crystal  space group  functional  ordinary index of refraction n_o (E ⊥ c)  refractive index for light polarized along the c axis
CdKN3O6  R3  r2SCAN meta-GGA  1.648  1.647
langasite-type Ga5GeLa3O14  -  r2SCAN meta-GGA  1.950  1.952
MoN4WZn2  P-6m2  r2SCAN meta-GGA  3.817  3.007
HfP2Se6  R3  r2SCAN meta-GGA  2.863  2.290